First-principles data

| crystal | symmetry | system | functional | maximum PF/τ at room temperature [×10¹⁰ W/(m K² s)] | maximum PF/τ at 600 K [×10¹⁰ W/(m K² s)] | maximum PF/τ at 900 K [×10¹⁰ W/(m K² s)] |
|---|---|---|---|---|---|---|
| Sr2YTaO6 | P21/c | electrons | HSE06+SOC | 16 | 43 | 67 |
| BaPt(PO4)2 | C2/m | conduction electrons | r2SCAN+SOC | 20 | 32 | 36 |